According to r²SCAN+D3(BJ)-ATM, O<sub>6</sub>RuSr<sub>2</sub>Ti (Fm-3m) has a cell volume of 477.4 Å³ and a number of formula units Z of 4.
At the DFT (r2SCAN) level, K<sub>2</sub>MgS<sub>2</sub>Se<sub>2</sub>Zr (P2/m) shows a unit cell volume (Z = 1) of 197.6 Å³.
At the rev-vdW-DF2 level, Bi<sub>2</sub>GeTe<sub>4</sub> (R-3m) shows a unit-cell volume (hexagonal axes) of 682.0 Å³, a number of formula units Z of 3 and a volume per atom of 32.47 Å³.
At the r²SCAN+rVV10 level, Ba3GaSb3 (Pnma) shows a volume of the conventional unit cell (56 atoms) of 2143 Å³ and a volume per atom of 38.27 Å³.
At the r²SCAN+rVV10 level, CsRb2KS4 (C2) shows a unit cell volume of 570.1 Å³, a number of formula units Z of 2 and a volume per atom of 35.63 Å³.
At the MACE-MPA-0 (machine-learned potential) level, ordered Ba<sub>0.5</sub>Ca<sub>0.5</sub>InAlTe<sub>4</sub> (P422) shows a conventional cell volume (14 atoms) of 515.2 Å³.
According to PBE+D3(BJ), Ga<sub>3</sub>InTe<sub>4</sub> (P3m1) has a conventional cell volume of 248.2 Å³ and a number of formula units Z of 1.
At the hybrid DFT (HSE06) level, NaAlSe2S (Cm) shows a unit cell volume (10 atoms) of 243.0 Å³.
According to DFT (r2SCAN), Ge<sub>5</sub>Hf<sub>3</sub>O<sub>24</sub>Sr<sub>8</sub> (Pm-3m) has a cell volume (40 atoms) of 480.8 Å³.
According to DFT (r2SCAN), Ir<sub>4</sub>Ni<sub>2</sub>TiW (Amm2) has a volume of the unit cell (16 atoms) of 216.5 Å³ and a volume per atom of 13.53 Å³.
At the r²SCANh level, AgAuK<sub>2</sub>S<sub>2</sub> (C2/m) shows a unit cell volume of 400.3 Å³ and a number of formula units Z of 2.
At the vdW-DF-C09 level, chalcopyrite AgGaSe<sub>2</sub> shows a unit-cell volume (16 atoms) of 404.7 Å³.